Computed values

formula	functional	ξ_0 (clean limit, r2SCAN) [nm]	defect-free London length λ_L with the r2SCAN functional [nm]	λ_ep⟨(ħω)²⟩ with the r²SCAN functional [meV²]	ω_log (r2SCAN) [meV]
tetragonal tin monophosphide	r2SCAN	8683	31	189	18.0